Crystal & Symmetry & Case & Method & Remark & Electron band mass [m_e] \\
\hline
AlBN2 & Pmm2 & - & LDA & - & 0.51 \\
Fr2InGaI6 & Fm-3m & - & r2SCAN+rVV10 & - & 0.19 \\
SrPdO3 & C222_1 & - & r2SCAN & - & 1.40 \\
NaAlSe2 & I-42d & - & r2SCAN & - & 0.24 \\
Pb2OF2 & P42/nmc & - & LDA & - & 0.51 \\
Mg4MnTe4S & I-4 & - & r2SCAN+rVV10 & - & 1.30 \\
GdWO4I & C2/m & - & r2SCAN & - & 4.60 \\
Li2MnNpCl8 & P2/m & - & r2SCAN+U+rVV10 & - & 8.50 \\
PrOI & P4/nmm & - & r2SCAN+rVV10 & - & 1.20 \\
In3GaAl2As6 & P-4m2 & - & r2SCAN & - & 0.06 \\
In2SSe2 & C2/m & sheet, 2 layers & HSE06+D3(BJ) & - & 0.18 \\
GdCuS2 & P2_1/c & - & r2SCAN & - & 0.74 \\
InGaS3 & P6_1 & -1.5% uniaxial strain along [0001] & WC & - & 0.22 \\
Tl2MgSiS4 & I-42m & - & vdW-DF-C09 & - & 0.30 \\
Rb2BeBr4 & P2_1/m & - & r2SCAN+rVV10 & - & 0.36 \\
C10H11NO2 & P-1 & - & r2SCAN+rVV10 & - & 5.20 \\
CsCuH2 & R-3m & - & r2SCAN & - & 0.87 \\
SrSnF6 & Fm-3m & - & r2SCAN & - & 0.74 \\
BaPbWO6 & P312 & - & r2SCAN & - & 0.48 \\
C14H13NO & Pc & - & r2SCAN+rVV10 & - & 2.40 \\
Ag2CuPO4 & P1 & - & r2SCAN & - & 0.90 \\
rutile-type ZrO2 & P42/mnm & - & r2SCAN & doubtful & 0.82 \\
Ca3Si4 & P6_3/m & - & r2SCAN & - & 2.30 \\
RbKF3 & Imma & - & r2SCAN & - & 5.70 \\